First-principles data

IrSbS (space group Pca2$_1$) was studied in PET-OMAD-S (machine-learned potential), where its unit-cell volume equals 219.0 Å³, its number of atoms in the cell equals 12 and its volume per atom equals 18.25 Å³.
Within r²SCAN, LiCoB$_4$ (space group Cmmm) is found to have a unit-cell volume of 194.2 Å³, a number of formula units Z of 4 and a volume per atom of 8.090 Å³.
Within r²SCAN, Sr2AlSbO5 (space group P21/c) is found to have a unit-cell volume of 572.0 Å³ and a number of formula units Z of 4.
GeBiTe$_3$ (space group P-31m) was studied in rVV10, where its unit-cell volume equals 349.0 Å³ and its number of atoms in the cell equals 10.